Calculated properties

HSE06 gives InTa2C (R3m, #160) (on the lattice of Hf2InC) a N(E) within ~0.2 eV of E_F of 0.337 states/eV per atom and a ⟨v_F⟩ of 5.754 10⁵ m/s.

r²SCAN predicts that TaPtCuZn (F-43m) has a real relative permittivity (n² − k²) at 633 nm of 10 and an imaginary part of the dielectric constant at a wavelength of 633 nm of 25.

PBEsol gives CuRh5 (P4/mmm, #123) a V/N of 13.2 Å3/atom.

DD-RSH-CAM gives gallium substituting for magnesium (Ga_Mg) in periclase (MgO) (remark: further charges may be stable) a transition level ε(+1/-1) measured from the VBM of 7.25 eV and a transition level ε(+1/-1) measured down from the CBM of 1.32 eV.

r²SCAN predicts that EuCu2Si2 (I4/mmm) has a magnetic moment of 0.00 μB per atom.

r²SCAN predicts that Ti4PdS8 (C2/m, #12) has a bulk elastic modulus of 64 GPa.

r2SCAN+rVV10 predicts that cubic MgAl2O4 (111) with a tetragonal MoO2 (101) overlayer (remark: this method failed a lab check: work of separation) has a work of separation per unit area of 1.89 J/m2.

r²SCAN gives Bi3MgZn2O8 (P-1) an average atomic basin volume of bismuth from Bader analysis of 19.3 Å3, an average atomic basin volume of magnesium from Bader analysis of 4.8 Å3, an average atomic basin volume of zinc from Bader analysis of 11.2 Å3 and an average atomic basin volume of oxygen from Bader analysis of 14.8 Å3.